At the r2SCAN level, BaSrNb2O6 (P4/mmm) shows a mean imaginary relative permittivity ε″ due to interband transitions in the 800–2500 nm range of 0.3, an average C_abs/V of a small sphere in water (λ = 700–1350 nm) of 52.7 μm² per μm³ and an average C_abs/V of a small sphere in water (λ = 400–700 nm) of 10.8 μm² per μm³.
According to LAK, Li3P (Fm-3m) has a ρ of 1.64 g cm⁻³. In the lab, Li3P (Na3As type, P63/mmc) shows a density of 1.43 g/cm³ (298 K).
According to PBEsol, fluorite-type HgF2 (remark: doubtful) has a transverse sound velocity v_t of the polycrystalline aggregate of 1.221 km/s.
At the r2SCAN+rVV10 level, rhombohedral GeSb2Se4 (R-3m, rhombohedral) (remark: without LO-TO splitting) shows a highest-frequency Γ mode without LO–TO splitting of 210 cm-1.